First-principles data

## CuAg<sub>3</sub>Zn<sub>2</sub>Sn<sub>2</sub>S<sub>8</sub> [P1]
r²SCAN results
energy of mixing from Cu2ZnSnS4 and Ag2ZnSnS4 in the Pmc21 structure: 6.015 meV/atom